IrPb (B8, P63/mmc, 4 atoms per cell) | measured | unit-cell volume 76.66 Å³